DFT results

[r²SCAN] rhombohedral lanthanum aluminum oxide, vacancy–silicon complex (V_O–Si_Al): binding energy (> 0 is attractive) for (Si_Al–V_O) (q = +3) from Si_Al (q = +1) + V_O (q = +2) = -0.08 eV, binding energy (> 0 is attractive) for (Si_Al–V_O) (q = +2) from Si_Al (q = +1) + V_O (q = +1) = -0.04 eV, binding energy (> 0 is attractive) for (Si_Al–V_O) (q = +1) from Si_Al (q = +1) + V_O (q = 0) = 0.20 eV
[r²SCAN] La3WO6Cl3 (P6_3/m), temp. 600 K: phonon thermal conductivity (κph) = 1.8 W/m·K, phonon thermal conductivity of the isotopically pure crystal = 1.8 W/m·K, lattice thermal conductivity at a crystallite size of 100 nm = 1.6 W/m·K, lattice contribution to the thermal diffusivity = 0.74 mm²/s, CV per unit volume = 2.42 MJ/(m³ K), heat-capacity-weighted anharmonic phonon linewidth as a percentage of frequency = 4.0
[LDA] MgTiRhTl (F-43m): elastic stiffness coefficient c44 = 52.57 GPa, Hill-averaged Poisson ratio = 0.428
[r2SCAN with spin–orbit coupling] Ca3P3N7 (P2/c), holes in the valence band: maximum PF/τ at 300 K = 15 ×10¹⁰ W/(m K² s), maximum PF/τ at 600 K = 27 ×10¹⁰ W/(m K² s), maximum PF/τ at 900 K = 33 ×10¹⁰ W/(m K² s)
[r²SCAN] W2Ru6B (Fm-3m): W 5d electron count per atom (filled states) = 4.6, W 5d-band center vs. EF (occupied states) = -3.23 eV, Ru 4d electron count per atom (filled states) = 7.2, Ru 4d-band center vs. EF (occupied states) = -3.15 eV, B 2p electron count per atom (filled states) = 2.4, B 2p-band center vs. EF (occupied states) = -5.21 eV
[LDA] FePdB2 (Imma): net spin moment = 0.18 μ_B/atom
[GGA-PBEsol] scandium orthotantalate (Cmmm), +1% strain applied along the [010] axis: ΔE vs. the undeformed cell = 0.878 meV/atom, σ (uniaxial, tension positive) = 2.711 GPa
[r2SCAN+rVV10] Ge2P2Se6 (Pc): m*e (∥ layers) = 0.70 mₑ, m*_DOS (electrons) = 1.2 mₑ, effective density of states for electrons at T = 300 K = 3.1e+19 cm⁻³, ΔE to next CB = 0.32 eV, hole eff. mass = 1.8 mₑ, effective hole mass in the layer plane = 2.4 mₑ
[r2SCAN with spin–orbit coupling] Zr2V3Fe (P6_3/mmc): magnetocrystalline anisotropy energy per unit volume = -0.80 MJ/m³, magneto-crystalline anisotropy energy E_MCA = -0.12 meV per magnetic atom
[r²SCAN] Ta2Nb (I4/mmm): bare conduction-electron plasma energy Ep = 8.30 eV, lowest principal unscreened plasma frequency = 7.71 eV, lowest plasmon energy ħω_pl = 13.78 eV, −ε1/ε2 at 633 nm = 0.38, solar absorptance of an opaque sample = 32 %, visible light transmittance of a 10 nm film = 37 %
[r²SCAN] delafossite AgRhO2 (R-3m): Ag-projected mean phonon frequency = 117 cm^-1, Rh-projected mean phonon frequency = 262 cm^-1, O-projected mean phonon frequency = 504 cm^-1
[r2SCAN+rVV10] AgPuH2Cl8 (P-1): Ag 4d electron count per atom (filled states) = 9.6, mean energy of the filled silver 4d states measured from the valence band edge = -3.00 eV, Pu 6d electron count per atom (filled states) = 2.3, Pu 5f electron count per atom (filled states) = 4.9, mean energy of the filled plutonium 5f states measured from the valence band edge = -1.06 eV, H 1s electron count per atom (filled states) = 0.4